[r²SCAN+rVV10] K5CuAs2 (space group P63/mmc): mean Bader basin volume V_Bader of K = 25.3 Å3, mean Bader basin volume V_Bader of Cu = 27.4 Å3, mean Bader basin volume V_Bader of As = 52.9 Å3
[r2SCAN meta-GGA] Ca₂LuRuO₆ (space group #12): electron effective mass for density of states calculations = 2.0 m_e, effective conduction band density of states (300 K) = 7.3e+19 per cm³, energy difference from the first conduction band to the next with the same spin = 0.31 eV, effective mass (holes) = 4.4 m_e, valence band DOS mass = 5.8 m_e, effective valence band density of states (300 K) = 3.5e+20 per cm³
[GGA-PBEsol] Mg₂SiGeSe₆ (space group #146) (remark: doubtful: the gap is so narrow that the bands may be inverted): electron band mass = 0.30 m_e
[r2SCAN meta-GGA] LaMnOSe₂ (space group #12): square root of the per-axis mean-square displacement (MSD) of La at 0 K = 0.035 Å, square root of the per-axis mean-square displacement (MSD) of Mn at 0 K = 0.044 Å, square root of the per-axis mean-square displacement (MSD) of O at 0 K = 0.060 Å, square root of the per-axis mean-square displacement (MSD) of Se at 0 K = 0.044 Å
[optB86b-vdW] LaBi₂Te₄I (space group #160): ΔHf = -0.64 eV/atom
[r2SCAN meta-GGA] BaRh₅As₂ (space group #71): cell volume per atom = 17.4 A^3/atom
[r²SCAN+SOC] Ba6PtS5 (space group C2/m), electrons: Seebeck coefficient α for a doping density of 1e+18/cm³ at room temperature = -697 μV/K, Seebeck coefficient α for a doping density of 1e+19/cm³ at room temperature = -499 μV/K, Seebeck coefficient α for a doping density of 1e+20/cm³ at room temperature = -303 μV/K, Seebeck coefficient α for a doping density of 1e+21/cm³ at room temperature = -115 μV/K
[r²SCAN with HSE06 band edges] Zr on c-BN(110) (remark: this method failed its lab check): barrier height ΦBn = 4.00 eV, barrier height ΦBp = 1.78 eV